DFT results

Y$_{3}$Co$_{6}$Al$_{2}$ (Im$\bar{3}$m, no. 229) | r²SCAN | electrons outside the atoms per formula unit 0.22
Sc$_{8}$C$_{3}$O$_{3}$N (R$\bar{3}$m, no. 166) | r²SCAN | electrons outside the atoms per formula unit 0.71